Calculations on orthorhombic Pd4Si (Cmmm) with DFT (LDA) yield an electronic density of states near the Fermi level (within about 0.2 eV) of 0.435 states/eV per atom.
Calculations on Cu(001) on SrSnO3(001) (orthorhombic perovskite structure) with r2SCAN+rVV10 (remark: this method failed a lab check: a work of adhesion's change between two substrates) yield a work of separation of 1.58 J m-2, a metal–substrate work of adhesion Wa (not exceeding 2σ_metal) of 1.58 J m-2 and an angle of contact of 103 deg.
With DFT (r2SCAN), we obtain for trigonal Zn2BaSb2 (P-3m1) a heat of formation of -0.63 eV per atom.
Calculations on KSrCuI4 (P21/m) with r2SCAN+rVV10 yield a theoretical direct band gap of 3.08 eV and a theoretical Eg (with SOC) of 2.99 eV.
Calculations on trigonal PtCo3Fe2 (P-3m1) (+2.4% uniaxial deformation along [0001]) with r2SCAN+rVV10 yield a magnetic moment of 1.90 Bohr magnetons per atom.
Calculations on orthorhombic PuNa2KO5 (Immm) with DFT (r2SCAN) yield a hole eff. mass (b direction) of 3.1 m_0, a mh* along a of 7.4 m_0 and a hole effective mass along the c axis of 8.4 m_0.
With DFT (r2SCAN), we obtain for orthorhombic NiAsP (Pmn2_1) a Ni 3d PDOS at EF (states/eV/Ni atom) of 0.36, an As 4s PDOS at EF (states/eV/As atom) of 0.052, an As 4p PDOS at EF (states/eV/As atom) of 0.21 and a P 3p PDOS at EF (states/eV/P atom) of 0.23.
With DFT (r2SCAN), we obtain for monoclinic Pd4LaBaRa2 (P2_1/m) an elongation of the crystal's equilibrium form of 1.06, a flatness of the equilibrium crystal habit of 2.25, an area fraction of the dominant facet family in the Wulff shape of 51 %, a ΔEf (5 nm particle) of -0.486 eV per atom and a Wulff shape sphericity Ψ of 0.80.
Calculations on RbO2Cl (C2/c) with DFT (LDA) (remark: doubtful: it includes the strain energy of another functional's geometry) yield a heat of formation of -0.95 eV per atom.
Calculations on the (011) surface of orthorhombic InAgSeS (I2_12_12_1) (Ag termination above Se, from the bulk band edges) with hybrid DFT (HSE06) yield a CBM depth below vacuum of 4.79 eV.
With r2SCAN+U, we obtain for trigonal Mn2SrF6 (P-31m) a root-mean-square displacement of Sr along one axis at 298 K of 0.104 Å, a root-mean-square displacement of Mn along one axis at 298 K of 0.106 Å and a root-mean-square displacement of F along one axis at 298 K of 0.138 Å.
Calculations on orthorhombic W2As2O9 (Pmn2_1) with r2SCAN+rVV10 yield a theoretical direct band gap of 1.86 eV.